First-principles data

Compound; Space group; System; Functional; Remark; Result
HfLiRbF6; P312; constrained to the RbLiTiF6 lattice; PBEsol; -; computed band gap 7.63 eV
VNbO2Cl4; P1; -; r2SCAN; -; enthalpy of formation -1.97 eV/atom
YSc2Rh3; P4/mmm; -; r2SCAN; -; "Fermi-level DOS projected onto Y 4d orbitals (per eV per Y atom) 0.32; Fermi-level DOS projected onto Sc 3d orbitals (per eV per Sc atom) 0.25; Fermi-level DOS projected onto Rh 4d orbitals (per eV per Rh atom) 0.29"
R-3m Cs2O(0001) on a P6_3/mmc K3Bi(0001) substrate; -; -; r2SCAN+rVV10; -; "ideal work of separation (W_sep) 0.16 J/m2; minimum interfacial distance 2.66 angstrom; interface dipole Δ -0.49 eV"
Ga4SnO8; C2/m; electrons; r2SCAN with spin–orbit coupling; -; "Seebeck coefficient at 900 K and a carrier concentration of 1e+18 cm⁻³ -473 μV/K; Seebeck coefficient at 900 K and a carrier concentration of 1e+19 cm⁻³ -279 μV/K; Seebeck coefficient at 900 K and a carrier concentration of 1e+20 cm⁻³ -111 μV/K"
Sc4Ge2O; I4/mmm; -; r2SCAN; -; "u_rms of Sc along c at 298 K 0.087 angstrom; rms displacement of Sc perpendicular to c at 298 K 0.092 angstrom; u_rms of Ge along c at 298 K 0.077 angstrom; rms displacement of Ge perpendicular to c at 298 K 0.083 angstrom; u_rms of O along c at 298 K 0.169 angstrom; rms displacement of O perpendicular to c at 298 K 0.064 angstrom"
Sn3AgY5; P6_3/mcm; -; r2SCAN; -; "Drude plasma frequency 2.04 eV; root-mean-square Fermi velocity 2.62 ×10⁵ m/s; electrical resistivity times electron MFP 35.4 ×10⁻¹⁶ Ω m²; minimum plasma frequency 1.62 eV; largest principal value of ωp 2.69 eV; ρλ product along the best axis 22.1 ×10⁻¹⁶ Ω m²"
Ir3HfBa4O12; R-3m; -; r2SCAN; -; DOS at the Fermi level 0.32 per eV per atom
orthorhombic FeBiO3; -; -; r2SCAN; -; average spin moment per Fe atom including induced moments 4.73 Bohr magnetons
Zr2OS3; C2/m; -; r2SCAN; -; "modulus of rigidity (G) 34.9 GPa; Young's modulus (Y) 87.8 GPa; Poisson ratio 0.26; mass per unit volume 4.30 g/cm3; bulk modulus (K) 59.2 GPa; universal anisotropy index (5G_V/GR + KV/KR − 6) 2.0"
junction between MgSe0.625S0.375 and CdSe0.4375S0.5625, (001) orientation, at the in-plane lattice constant of InP; -; -; HSE06 with spin–orbit coupling; -; "conduction-band offset (CdSe0.4375S0.5625 minus MgSe0.625S0.375) -1.332 eV; valence-band offset (MgSe0.625S0.375 minus CdSe0.4375S0.5625) -0.657 eV; computed band gap Eg of MgSe0.625S0.375 3.686 eV; computed band gap Eg of CdSe0.4375S0.5625 1.697 eV"
C21H15BrO; Cc; -; r2SCAN; -; r2SCAN band gap before spin-orbit correction 2.29 eV
α-ThSi2-type LaGe2; -; -; r2SCAN; -; "ε″ (interband, 3 eV) 12; ε″ (interband, 5 eV) 9.6"
RbTlMoO4; P21/m; -; r2SCAN; -; "energy above the hull (EAH) 14 meV/atom; atomization energy per atom 4.79 eV/atom; mass per unit volume 5.26 g/cm3; formation energy E_f calculated with spin–orbit coupling (SOC) -1.937 eV/atom"
P-3m1 ZrS2(0001)/I-42d CuGaS2(101) stack; -; -; r2SCAN+rVV10 with HSE06 band edges; -; "valence-band offset (ZrS2 minus CuGaS2) -0.75 eV; conduction-band offset (ZrS2 minus CuGaS2) -1.26 eV"
Bi2Y2O7; Fd-3m; -; r2SCAN; -; "oxygen 2p occupation number per atom 5.0; centroid of the occupied O 2p PDOS (EF = 0) -3.73 eV"
PtSrGe3; I4mm; mobile holes (h⁺); HSE06 with spin–orbit coupling; -; "Seebeck coefficient at room temperature and a carrier concentration of 1e+18 cm⁻³ -2 μV/K; Seebeck coefficient at room temperature and a carrier concentration of 1e+19 cm⁻³ -2 μV/K; Seebeck coefficient at room temperature and a carrier concentration of 1e+20 cm⁻³ -2 μV/K; Seebeck coefficient at room temperature and a carrier concentration of 1e+21 cm⁻³ -2 μV/K"
AuCs3F6; P-1; at a pressure of 4 GPa; HSE06; -; computed smallest valence-to-conduction band gap at the same k-point 3.459 eV
BeRuSi; Fdd2; (113) face; r2SCAN; may be polar; surface formation energy 2.39 J/m2
MnOs4Co2Pd; I4/mmm; -; PBEsol; -; "N(E) within ~0.2 eV of EF 1.246 states/eV per atom; DOS spin polarization near EF -22.87 %; maximum site-projected spin moment 2.472 Bohr magnetons"
In6S7; P2_1/m; -; r2SCAN with spin–orbit coupling; The undoped crystal's own electrons and holes change the coefficient by 10 μV/K or more up to 10¹⁸ per cm³ at 600 K and up to 10¹⁹ at 900 K, and the second set's often at heavier doping and lower temperature too. Those values, of which some even have their sign reversed, hang on the gap, and on giving electrons and holes the same relaxation time. r2SCAN usually makes a gap too narrow. HSE06 gives these bands a gap of 0.81 eV; "thermoelectric power of the undoped crystal along its least conducting principal axis at room temperature -194 μV/K; thermoelectric power of the undoped crystal along its least conducting principal axis at 600 K -216 μV/K; thermoelectric power of the undoped crystal along its least conducting principal axis at 900 K -214 μV/K"
Cu2VO7As; Cm; -; harmonic phonons (r2SCAN+U, with PBEsol+U's Born charges); -; "lowest q = 0 optical phonon wavenumber at the r2SCAN+U level (negative for an unstable mode) 38 cm^-1; ω_max(Γ) (r2SCAN+U, no LO-TO splitting) 987 cm^-1; r2SCAN+U frequency of the lowest cell-doubling zone-boundary phonon (imaginary modes listed as negative) 43 cm^-1; r2SCAN+U most negative phonon frequency (0 if no imaginary modes) 0 cm^-1; highest lattice vibrational frequency from r2SCAN with a Hubbard U correction 1020 cm^-1; ⟨ωph⟩ (r2SCAN+U) 384 cm^-1"
Rb2TcCl6; Fm-3m; -; r2SCAN+rVV10; -; average electron effective mass 2.30 m_e
C30H28N2S16; P-1; -; r2SCAN+rVV10; -; "average QTAIM charge of C -0.08 e; average QTAIM charge of H 0.07 e; average QTAIM charge of N -1.29 e; average QTAIM charge of S 0.20 e"